Calculated properties

1. BiTe (P-3m1): r2SCAN+rVV10 cell volume V (12 atoms) 419.2 Å³, volume per atom 34.93 Å³